Calculated properties

Na on Ca's site in CaH2P2O7 (C2/c) was studied in DD-RSH-CAM (remark: further charges may be stable), where its acceptor ionization energy (−/0) equals 3.51 eV and its E_CBM - E(−/0) equals 7.17 eV. Within r2SCAN+U, a (110) slab of orthorhombic K₂Fe(SO₄)F₃ (Pbcn, orthorhombic) (top layer half a layer of O, then K, from the bulk band edges) is found to have an E_vac − E_CBM of 3.53 eV. cubic MoSi (P2₁3, cubic) was studied in r2SCAN with the coupling to phonons, where its γ (r2SCAN, with SOC correction if any) equals 5.84 mJ/(mol K²). triclinic Sn(PF₆)F (P1, triclinic) was studied in r2SCAN and r2SCAN+rVV10 (remark: signs depend on the cell's orientation), where its linear EO (Pockels) coefficient r11 equals -6.04 pm/V, its linear EO (Pockels) coefficient r31 equals 3.87 pm/V, its linear EO (Pockels) coefficient r13 equals 1.10 pm/V, its linear EO (Pockels) coefficient r53 equals 0.89 pm/V, its linear EO (Pockels) coefficient r51 equals 0.88 pm/V and its linear EO (Pockels) coefficient r33 equals -0.83 pm/V. Within r2SCAN meta-GGA, CsK3NaH5 (Cm) (remark: doubtful) is found to have a directionally averaged hole effective mass (harmonic mean) of 2.467 mₑ. Within r2SCAN+rVV10, CsGd2CuTe4 (C2/m) is found to have a Cu–Te nearest-neighbor distance of 2.55 Å, a Gd–Cu nearest-neighbor distance of 2.90 Å, a Gd–Te nearest-neighbor distance of 3.00 Å and a Cs–Te nearest-neighbor distance of 3.71 Å. Within r2SCAN meta-GGA, monoclinic LaAu₄In₅ (C2/m, monoclinic) is found to have an imaginary part of the dielectric constant due to interband transitions at 3 eV of 11 and an imaginary part of the dielectric constant due to interband transitions at 5 eV of 4.4. Sr2TeF2 (I4/mmm) (at 600 K) was studied in r2SCAN meta-GGA, where its percentage ratio of third-order to harmonic forces under classical thermal sampling equals 27, its % of heat-carrying phonon scattering from 4ph processes equals 18 and its off-diagonal contribution to lattice thermal conductivity in percent equals 8. Within r2SCAN+rVV10, tetragonal C₆H₄MoN₆O₈Zn₂ (I4̄2m, tetragonal) is found to have a magnitude of e²qQ/h at the Mo site of 0.096 MHz, a maximum molybdenum nuclear quadrupole resonance (NQR) frequency of 0.029 MHz, a H-site V_zz of 2.86 ×10²¹ V/m², a H quadrupolar asymmetry parameter η_Q of 0.09, a magnitude of e²qQ/h at the H site of 0.198 MHz and a maximum hydrogen nuclear quadrupole resonance (NQR) frequency of 0.153 MHz. orthorhombic SrCu₅P₂ (Immm, orthorhombic) was studied in r2SCAN meta-GGA, where its reflectance dip wavelength equals 630 nm and its reflectivity at the dip wavelength equals 25 %. Within r2SCAN+D3(BJ), a 2D slab of monoclinic silver tetrachloroaurate (C2/c, monoclinic) (number of layers: 1) is found to have a surface IP of 7.01 eV. La2RuInC (P4/mmm) was studied in r2SCAN meta-GGA, where its imaginary part of the dielectric constant due to interband transitions at 3 eV equals 9.0 and its imaginary part of the dielectric constant due to interband transitions at 5 eV equals 5.2. orthorhombic BiScS₃ (Pnma, orthorhombic) was studied in r2SCAN+rVV10, where its shear modulus equals 24 GPa and its Young's modulus of elasticity equals 61 GPa. tetragonal PuSn₂ (I4₁/amd, tetragonal) was studied in r2SCAN meta-GGA, where its shear modulus equals 29.3 GPa, its Young's modulus of elasticity equals 75.5 GPa, its Poisson's ratio equals 0.29, its ρ equals 10.2 g/cm^3, its bulk modulus B equals 59.4 GPa and its universal elastic anisotropy (A_U) equals 0.43. triclinic Cu₃Mn(SeO₃)₄ (P1̄, triclinic) was studied in HSE06 hybrid DFT, where its magnitude of the largest Mn magnetic moment within atomic spheres equals 4.12 μ_B and its magnitude of the largest Cu magnetic moment within atomic spheres equals 0.76 μ_B. Within r2SCAN meta-GGA, orthorhombic Pb₂FePaO₈ (Cmmm, orthorhombic) is found to have a Fe spin moment magnitude (with SOC) of 3.91 μ_B.